SrCa₃N₂F₂ [No. 13] by HSE -> cell volume 266.4 Å³, number of formula units Z 2, volume per atom 16.65 Å³
MgLi₂PbS₄ [No. 121] by r²SCAN-L -> cell volume 357.4 Å³, number of atoms in the cell 16, volume per atom 22.34 Å³
InGa₂Al₃P₆ [No. 25] by GGA-PBEsol -> cell volume (12 atoms) 253.2 Å³, volume per atom 21.10 Å³
Zn₃Al₂Te₆ [No. 146] by MACE-MPA-0 (machine-learned potential) -> cell volume (hexagonal axes, Z = 3) 1041 Å³
LiBaScTeO₆ [No. 216] by LDA+U -> cell volume 460.0 Å³, number of formula units Z 4
Ba₂Mg₄Ni₂ZnCd [No. 99] by r²SCAN+rVV10 -> cell volume 482.7 Å³, number of formula units Z 2
Ti₂SiO₆ [No. 3] by r²SCAN -> cell volume 769.9 Å³, number of formula units Z 7
TiFePd₂ [No. 139] by EAM (force field) -> cell volume (Z = 2) 118.6 Å³
CdAlBiS [R3m] by GGA-PBEsol -> cell volume (hexagonal axes, Z = 3) 337.9 Å³, volume per atom 28.16 Å³
cohenite (Fe₃C) by RPBE -> cell volume 155.7 Å³, number of atoms in the cell 16
C₁₄H₁₈Au₂Cl₄N₂ [No. 12] by SevenNet-l3i5+D3(BJ) (machine-learned potential) -> cell volume (Z = 2) 865.3 Å³
Tl₂₄PbMg₃Cl₃₂ [No. 221] by HSEsol -> cell volume 1994 Å³, number of atoms in the cell 60, volume per atom 33.24 Å³
zinc-blende SiGe [No. 216] by GFN1-xTB (tight binding) -> cell volume (8 atoms) 185.1 Å³, volume per atom 23.14 Å³
TiAu₂Zn [No. 123] by GGA-PBEsol -> cell volume 63.38 Å³, number of atoms in the cell 4, volume per atom 15.84 Å³
PtCuAl4 [I422] by LDA -> cell volume 179.6 Å³, number of formula units Z 2
Ba3ScInN4 [C2/c] by r²SCAN -> cell volume 3532 Å³, number of formula units Z 16
CeScPaO₆ [No. 63] by r²SCAN+U -> cell volume 446.0 Å³, number of atoms in the cell 36, volume per atom 12.39 Å³
Na₄CuO₃ [No. 9] by r²SCAN+U -> cell volume 461.1 Å³, number of atoms in the cell 32
CePt₂B₂C [No. 139] by r²SCAN -> cell volume (Z = 2) 158.5 Å³
RbTi₂HTe₂ [No. 123] by r²SCAN+rVV10 -> cell volume 139.7 Å³, number of atoms in the cell 6
Gd₅AgS₈ [No. 82] by r²SCAN -> cell volume (Z = 2) 594.4 Å³, volume per atom 21.23 Å³
orthorhombic PbBr₂ by r²SCAN -> cell volume 378.8 Å³, number of atoms in the cell 12, volume per atom 31.56 Å³
CoNi₇ [No. 187] by r²SCAN -> cell volume (Z = 1) 84.40 Å³, volume per atom 10.55 Å³
SrCo2O3 [Cmmm] by r²SCAN -> cell volume (12 atoms) 156.6 Å³, volume per atom 13.05 Å³
Ni8AuInSn2 [P3m1] by GGA-PBEsol -> cell volume (12 atoms) 159.2 Å³, volume per atom 13.26 Å³
Be₂GeSiP₄ [No. 82] by r²SCAN -> cell volume 273.3 Å³, number of formula units Z 2
CdZrS₃ [No. 167] by GGA-PBEsol -> cell volume (hexagonal axes, Z = 6) 658.8 Å³
Cu₂InAlSe₄ [No. 82] by HSE -> cell volume 374.0 Å³, number of atoms in the cell 16
Sr₃TiSn₂O₉ [No. 164] by r²SCAN -> cell volume (Z = 1) 193.4 Å³, volume per atom 12.89 Å³
Ga₈S₈Te₃Se [No. 25] by GGA-PBEsol -> cell volume 505.3 Å³, number of formula units Z 1
PrAg4Zn [R3m] by GGA-PBEsol -> cell volume (hexagonal axes) 339.3 Å³, number of formula units Z 3
Y₂S₂Se [No. 71] by r²SCAN+D3(BJ) -> cell volume (Z = 2) 272.0 Å³